Simulation summary

Li4AlTcO6 (C2) | r2SCAN | mean Bader basin volume (Li) 2.9 Å³ | mean Bader basin volume (Al) 3.1 Å³ | mean Bader basin volume (Tc) 9.5 Å³ | mean Bader basin volume (O) 13.2 Å³
rhombohedral Pd3Cd2In2 (R-3m) | r2SCAN | mean Bader basin volume (Pd) 19.0 Å³ | mean Bader basin volume (Cd) 20.0 Å³ | mean Bader basin volume (In) 17.5 Å³
L12 TiAl3 (Pm-3m) | r2SCAN | mean Bader basin volume (Ti) 12.2 Å³ | mean Bader basin volume (Al) 16.6 Å³
orthorhombic Ta2P3Se8 (Pbam) | r2SCAN+rVV10 | mean Bader basin volume (Ta) 12.6 Å³ | mean Bader basin volume (P) 17.5 Å³ | mean Bader basin volume (Se) 28.0 Å³